{"formula": "BaGe6", "sg": "#229", "xc": "DFT (r2SCAN)", "ρ_calc [g cm⁻³]": 5.36, "cohesion energy [eV atom⁻¹]": 3.72, "DOS at the Fermi level [per eV per atom]": 0.277}
{"formula": "antiperovskite Ti3InC", "sg": "Pm-3m", "xc": "DFT (PBEsol)", "unit-cell edge length a [Å]": 4.198, "ρ_calc [g cm⁻³]": 6.069, "average nearest-neighbor distance ⟨dNN⟩ [Å]": 2.273, "mean nearest-neighbour (NN) distance of indium for a coordination number of 12 [Å]": 2.969, "expt.": "a = 4.199 Å (perovskite)"}
{"formula": "rock-salt LaSe", "xc": "DFT (PBE)", "ρ_calc [g cm⁻³]": 6.36, "formation energy with respect to competing phases [meV atom⁻¹]": -230, "cohesion energy [eV atom⁻¹]": 5.42, "DOS at the Fermi level [per eV per atom]": 0.68, "expt.": "cohesive energy 1062 kJ/mol (extrapolated to 0 K from high temperature, Knudsen effusion mass spectrometry)"}
{"formula": "YLu3Ni4Sb4", "sg": "#215", "xc": "PET-OMAD-S (machine-learned potential)", "bulk modulus K [GPa]": 105}